When Nb substituting for Hf (Nb_Hf) in amorphous hafnium-silicon-oxygen (16.7 at.% Hf, 16.7 at.% Si and 66.7 at.% O) is calculated with DFT-HSE06 (remark: this method failed its lab check; a learned potential made the glass), the standard deviation of the (+1/0) charge transition level above the VBM across sites is 0.28 eV and the standard deviation of the (0/-1) charge transition level above the VBM across sites is 0.30 eV.
We ran DFT-HSE06 on C on Si's site in amorphous Al2SiO5 (remark: this method failed its lab check; a learned potential made the glass; HSE06 spreads holes too much in silica) and found that its standard deviation of the (0/-1) charge transition level above the VBM across sites is 0.34 eV, its standard deviation of the (-1/-2) charge transition level above the VBM across sites is 0.69 eV and its standard deviation of the (0/-2) charge transition level above the VBM across sites is 0.33 eV.
When Se on O's site in amorphous La2O3 is calculated with DFT-HSE06 (remark: this method failed its lab check; a learned potential made the glass), the standard deviation of the (+2/+1) charge transition level above the VBM across sites is 0.12 eV, the standard deviation of the (+1/0) charge transition level above the VBM across sites is 0.08 eV and the standard deviation of the (+2/0) charge transition level above the VBM across sites is 0.10 eV.